Within r²SCAN, α-titanium is found to have a cell volume of 34.61 Å³ and a number of atoms in the cell of 2.

Within HSE, GdRbSTe in Pmmn, No. 59 is found to have a unit cell volume (8 atoms) of 274.3 Å³.